Compound	Space group	System	Functional	Remark	Result
BaSnH2Cl8	P-1	-	r2SCAN+rVV10	-	principal component of the electric field gradient at the hydrogen site 1.63 ×10²¹ V/m²; hydrogen electric field gradient (EFG) asymmetry parameter 0.05; H NQCC (absolute value) 0.113 MHz; highest NQR transition frequency for H 0.086 MHz
Fe11Si	Cmmm	-	DFT-r2SCAN	-	magnetization M 2.3 μB per atom
Ni2PdCu6	P-6m2	-	DFT-r2SCAN	-	absorption cross section per unit volume of a small sphere in water from 400 to 700 nm 20 μm²/μm³; absorption cross section per unit volume of a small sphere in water from 700 to 1350 nm 3.9 μm²/μm³
Ca4InSn2	R-3m	-	DFT-r2SCAN	-	Fermi-level DOS including spin-orbit effects 0.51 per eV per atom
SrLa3Mg4	Pmmm	-	DFT-r2SCAN	-	average volume per atom 33 Å3/atom
C23H12OS2	C2	-	r2SCAN+rVV10	-	VB1–VB2 splitting 0.00 eV
MgOsO4	Cmmm	-	DFT-r2SCAN	-	calculated density 7.12 g/cm^3; signed distance to the hull of all other phases (positive above) 5 meV atom⁻¹; cohesive energy of the solid 5.26 eV per atom
Y4Si2O7S3	I41/amd	(101) surface, ending in half a plane of S over Si	DFT-r2SCAN	-	calculated surface band gap 2.97 eV
SrCo3(PO4)3	Imma	-	r2SCAN+U	-	phonon band centre 463 cm⁻¹; θD (from mean phonon frequency) 889 K; largest frequency gap in the phonon band structure 142 cm⁻¹; zero-point vibrational energy (ZPVE) 86.1 meV atom⁻¹; mass-specific isochoric heat capacity at 298 K 0.582 J/g·K
2H-TaSe2	P63/mmc	+1.12% shear strain between [1-100] and [0001]	r2SCAN+D3(BJ)	without LO-TO splitting	highest Γ-point phonon frequency 267 cm⁻¹
amorphous Hf66Si34 oxide	-	-	r2SCAN+rVV10	a learned potential made the glass	clamped-ion relative permittivity 3.51; static relative permittivity 12.3
(101)-oriented Nb4VGa3 surface	I4/mcm	thickness t = 6.7 Å	DFT-HSE06	-	density of states N(E) averaged over approximately EF ± 0.2 eV 0.522 states/eV per atom
Ba2PoO4	I4/mmm	-	r2SCAN shifted to the HSE06 gap	-	calculated offset of the absorption onset above the band gap 0.00 eV; α_dir(589 nm) 9.4 per μm; maximum theoretical PV efficiency for a 0.5-micrometer-thick absorber (direct absorption only) 30.1 %
HfZrTiPd4As4	Pm	-	DFT-r2SCAN	-	n(Hf 5d) per atom summed over filled states 3.0; occupied Hf 5d band centre relative to EF -3.20 eV; n(Zr 4d) per atom summed over filled states 3.0; occupied Zr 4d band centre relative to EF -2.97 eV; n(Ti 3d) per atom summed over filled states 2.9; occupied Ti 3d band centre relative to EF -2.22 eV
CaPdPtGa2	P4/nmm	-	DFT-r2SCAN	-	product of resistivity and electron mean free path along the least favourable axis 23.2 ×10⁻¹⁶ Ω m²
InTe3	Cmcm	-	r2SCAN+rVV10	-	spectral width of the indefinite-permittivity range 0.74 eV; mean imaginary part of the interband dielectric function from 800 to 2500 nm 27
RbAcGeO4	P2_1/m	-	DFT-r2SCAN	-	average Bader volume of Rb 28.1 Å^3; average Bader volume of Ac 22.4 Å^3; average Bader volume of Ge 8.2 Å^3; average Bader volume of O 18.2 Å^3
tungstenite (WS2)	P6_3/mmc	F_S center	DFT-HSE06	-	(+/0) level relative to the valence band maximum 0.58 eV; donor ionization energy (+/0) 1.08 eV; acceptor ionization energy (0/-) 1.55 eV; (0/-) level's depth below the conduction band minimum 0.11 eV
La2OSe2	Pnma	-	r2SCAN+rVV10	-	44 component of the elastic stiffness tensor in Voigt notation 25.2 GPa; 55 component of the elastic stiffness tensor in Voigt notation 21.8 GPa; 66 component of the elastic stiffness tensor in Voigt notation 17.1 GPa
CsEu2F7	Cmmm	-	the free ion's multiplets	-	effective paramagnetic moment μ_eff of the isolated f-electron ion at 300 K 3.1 μB
Sn(100) bonded to PbF2(110)	-	-	r2SCAN+rVV10	-	separation between the metal and substrate slabs 2.86 angstrom
rocksaline MgMoN2	-	for T = 600 K	DFT-r2SCAN	-	phonon frequency below which 50% of the heat is carried 186 cm⁻¹; phonon frequency below which 90% of the heat is carried 303 cm⁻¹
In4Se3S2	C2/m	-	r2SCAN+rVV10	-	interband part of Im ε(ω) at a photon energy of 0.5 eV 17; interband part of Im ε(ω) at a photon energy of 0.75 eV 14; interband part of Im ε(ω) at a photon energy of 1 eV 8.6; interband part of Im ε(ω) at a photon energy of 1.25 eV 8.2; interband part of Im ε(ω) at a photon energy of 1.5 eV 3.9; interband part of Im ε(ω) at a photon energy of 2 eV 1.9
LaB6(111) [Pm-3m] on WC(11-20) [P-6m2]	-	-	r2SCAN+rVV10	-	work of separation (WoS) 3.31 J/m^2; shortest interfacial contact distance 1.66 angstrom; contact potential Vc -0.841 eV